DFT results

Compound; Space group; Functional; Result
CaReSbBi; I4/mmm; MACE-MPA-0 (machine-learned potential); "unit-cell volume 400.1 Å³; number of atoms in the cell 16"
Sr3Ga3N5; C2/c; DFT-r2SCAN; "conventional cell volume 1375 Å³; number of formula units Z 8"
CsTl2LaI6; R3; r²SCAN+rVV10; "conventional cell volume (hexagonal axes, Z = 3) 1491 Å³; volume per atom 49.69 Å³"
HgGa4P4Se; R3m; DFT-r2SCAN; "cell volume (hexagonal axes) 650.4 Å³; number of formula units Z 3"
YLuTa2N4O2; Fmm2; MACE-MPA-0+D3(BJ) (machine-learned potential); "volume of the unit cell 487.2 Å³; number of formula units Z 4; volume per atom 12.18 Å³"
Ga3As2Sb; P3m1; DFT-PBEsol; unit cell volume (6 atoms) 147.6 Å³
Mn5FeCo6; Cmmm; DFT-r2SCAN; "unit cell volume 275.0 Å³; number of formula units Z 2"
CaEu3Si2O8; P-3m1; DFT-r2SCAN; "volume of the conventional unit cell (14 atoms) 193.1 Å³; volume per atom 13.79 Å³"
InAg3O2; Cmme; DFT-PBE; "unit cell volume 464.2 Å³; number of formula units Z 4"
Y2GaSi2; P4/mbm; DFT (LDA); "cell volume 193.4 Å³; number of formula units Z 2; volume per atom 19.34 Å³"
Ca2(CO3)F2; Pbcn; DFT-r2SCAN; "volume of the unit cell 373.1 Å³; number of atoms in the cell 32"
Ti2Ta2Mn; Fmmm; DFT-PBEsol; "conventional cell volume (Z = 4) 311.1 Å³; volume per atom 15.56 Å³"
ZrTiSnSiO8; I-4m2; DFT-PBE; "conventional cell volume 284.3 Å³; number of atoms in the cell 24; volume per atom 11.85 Å³"
AuIn4; Ccce; DFT-PBEsol; "cell volume V (20 atoms) 481.8 Å³; volume per atom 24.09 Å³"
ScBP2; C2/m; PET-MAD-S 1.6 (machine-learned potential); "cell volume V (Z = 4) 236.5 Å³; volume per atom 14.78 Å³"
Sc3Bi2As; Fddd; r²SCAN+rVV10; unit cell volume (96 atoms) 2349 Å³
Ti2MnIr2NiAl2; P-4m2; PET-OMat-S (machine-learned potential); "cell volume 108.7 Å³; number of formula units Z 1"
Y3MgNi2Bi4; R3m; HSE06+D3; "unit cell volume (hexagonal axes) 717.0 Å³; number of atoms in the cell 30"
SrAl2GaSi; I4mm; DFT-r2SCAN; "volume of the unit cell 205.4 Å³; number of atoms in the cell 10; volume per atom 20.54 Å³"
HgPb2SnS4; C2/m; DFT-PBEsol; cell volume (Z = 2) 381.6 Å³
ZrTi2Al2; P4/mbm; DFT-r2SCAN; "volume of the conventional unit cell 178.2 Å³; number of formula units Z 2"
HfNb3S6; R-3; HSE03; "unit cell volume (hexagonal axes, 60 atoms) 1269 Å³; volume per atom 21.16 Å³"
Rb2LiPuBr6; P21/c; r²SCAN+U; "unit cell volume (20 atoms) 676.6 Å³; volume per atom 33.83 Å³"
MgCu2-type CaAl2; -; DFT (LDA); unit cell volume (Z = 8) 482.3 Å³